Q: What does r2SCAN+rVV10 give for sodium chromium selenide (NaCrSe$_2$) [No. 166] (remark: the magnetic order is undecided)?
A: The magnetic moment is 3.0 μB per formula unit.

Task: estimate the r2SCAN meta-GGA result for Ag$_8$Sn$_3$ intermetallic [No. 12].
Answer: total magnetic moment 0.00 μB per formula unit